With DFT-LDA, we obtain for Ba2ZrPdO6 in Fm-3m, cubic a unit cell volume of 525.1 Å³ and a number of atoms in the cell of 40.
Calculations on SnS2 in Fd-3m, cubic with PBE+D3(BJ) yield a unit cell volume (48 atoms) of 1105 Å³ and a volume per atom of 23.02 Å³.